Computed values

When Ga2O3 (space group P3121) is calculated with LDA, the volume of the conventional unit cell (15 atoms) is 196.0 Å³.